CaSnS2 (P4/mmm)
functional: DFT (PBEsol)
unit cell volume (4 atoms): 92.37 Å³

orthorhombic Na2CrAs (Cmcm)
functional: DFT (r2SCAN)
unit cell volume: 365.0 Å³
number of atoms in the cell: 16

SrRhO6At (P312)
functional: PET-MAD-S 1.6 (machine-learned potential)
volume of the conventional unit cell (Z = 1): 134.6 Å³
volume per atom: 14.96 Å³

trigonal Li5Bi (P-3m1)
functional: DFT (r2SCAN)
volume of the conventional unit cell (Z = 1): 112.7 Å³

rhombohedral Hg6Tl (R-3)
functional: r²SCAN+rVV10
unit cell volume (hexagonal axes, 21 atoms): 541.0 Å³

tetragonal Ce2AsSe (P4/mmm)
functional: r²SCAN+rVV10
cell volume V (4 atoms): 110.3 Å³

In16BAs15 (I-43m)
functional: r²SCAN+rVV10
unit cell volume (Z = 2): 1755 Å³

RaAcS2 (R-3m)
functional: DFT (PBEsol)
conventional cell volume (hexagonal axes, 12 atoms): 364.2 Å³

monoclinic Li2CdGeO4 (P21)
functional: HSEsol
cell volume V (Z = 2): 185.6 Å³
volume per atom: 11.60 Å³

rhombohedral CdHgS2 (R3m)
functional: PET-MAD-S 1.6 (machine-learned potential)
volume of the conventional unit cell (hexagonal axes): 309.1 Å³
number of formula units Z: 3

orthorhombic ReAsSe (Pmn21)
functional: r²SCAN+rVV10
unit-cell volume: 106.2 Å³
number of atoms in the cell: 6
volume per atom: 17.70 Å³

cubic Sr3La5In8 (Pm-3m)
functional: r²SCAN+rVV10
cell volume (Z = 1): 498.9 Å³
volume per atom: 31.18 Å³

cubic MgIn3 (Pm-3m)
functional: PET-OMat-S (machine-learned potential)
unit cell volume (Z = 1): 101.1 Å³

orthorhombic Pd3Pb2S2 (C222)
functional: DFT (r2SCAN)
unit cell volume: 585.2 Å³
number of atoms in the cell: 28
volume per atom: 20.90 Å³

orthorhombic CoBrCl (P2221)
functional: r²SCAN+rVV10
cell volume V (6 atoms): 153.5 Å³

orthorhombic Cs2Ca2Cl3Br3 (Pmm2)
functional: DFT (r2SCAN)
unit-cell volume: 344.5 Å³
number of formula units Z: 1

GeBiSb3Te7 (P3m1)
functional: rev-vdW-DF2
conventional cell volume: 384.6 Å³
number of formula units Z: 1

orthorhombic Cs4Mg3As2S2 (Cccm)
functional: HSE06+D3
unit-cell volume (Z = 4): 1479 Å³

orthorhombic PdS2 (Pbca)
functional: PBE+D3
unit cell volume: 218.8 Å³
number of atoms in the cell: 12

tetragonal LaRuPF (P4/nmm)
functional: DFT (r2SCAN)
unit cell volume: 136.8 Å³
number of formula units Z: 2

tetragonal NaBeN (P4/nmm)
functional: DFT (r2SCAN)
volume of the unit cell (6 atoms): 56.88 Å³

hexagonal Hg3STe2 (P63mc)
functional: DFT (r2SCAN)
cell volume V: 387.5 Å³
number of atoms in the cell: 12
volume per atom: 32.29 Å³

tetragonal BeMg3S4 (I-42m)
functional: DFT (r2SCAN)
conventional cell volume (16 atoms): 324.8 Å³

rhombohedral HfSiC2 (R3m)
functional: PET-MAD-S 1.6 (machine-learned potential)
unit cell volume (hexagonal axes, 12 atoms): 157.2 Å³
volume per atom: 13.10 Å³

tetragonal ScSnO (P4/nmm)
functional: DFT (PBEsol)
conventional cell volume (6 atoms): 102.4 Å³
volume per atom: 17.06 Å³

rhombohedral Zn(NO3)2 (R-3)
functional: r²SCAN+rVV10
unit cell volume (hexagonal axes, Z = 3): 287.8 Å³

orthorhombic SnSi7 (Pmm2)
functional: GFN1-xTB (tight binding)
unit cell volume: 183.5 Å³
number of formula units Z: 1

rhombohedral Hg7S6Se (R3m)
functional: DFT (PBEsol)
unit-cell volume (hexagonal axes, Z = 3): 1085 Å³
volume per atom: 25.84 Å³

SnSi6C (Pm)
functional: DFT (PBEsol)
cell volume: 146.4 Å³
number of atoms in the cell: 8

rhombohedral InBiO2 (R-3m)
functional: hybrid DFT (HSE06)
unit cell volume (hexagonal axes, 12 atoms): 199.4 Å³
volume per atom: 16.62 Å³

TlLaHgTe3 (Cmcm)
functional: r²SCAN+rVV10
unit cell volume (Z = 4): 823.4 Å³

rhombohedral Mg2GaVO6 (R3)
functional: WC
conventional cell volume (hexagonal axes): 303.6 Å³
number of atoms in the cell: 30
volume per atom: 10.12 Å³